First-principles data

r2SCAN predicts that LaPtI (P-3m1) has a net moment per formula unit of 0.00 μB.